DFT results

r2SCAN meta-GGA run on orthorhombic Ca3MgO4 [#65] (remark: without LO-TO splitting) finished: highest Γ-point phonon frequency = 536 cm⁻¹
PET-MAD-S 1.6 (machine-learned potential) run on tetragonal LuZnAsO [#129] (remark: without LO-TO splitting) finished: highest Γ-point phonon frequency = 535 cm⁻¹
r²SCAN+U+rVV10 run on monoclinic V(BF4)2 [#12] (remark: without LO-TO splitting) finished: highest Γ-point phonon frequency = 1225 cm⁻¹
PET-OMAD-S (machine-learned potential) run on trigonal Nb2ZrTiN4 [#156] (remark: without LO-TO splitting) finished: highest Γ-point phonon frequency = 672 cm⁻¹